Q: What does r2SCAN with spin–orbit coupling give for CuPd2Ni in P4/mmm?
A: The nickel orbital moment m_orb for S ∥ c is 0.079 μB and the m_orb(Ni) for M ∥ a is 0.084 μB.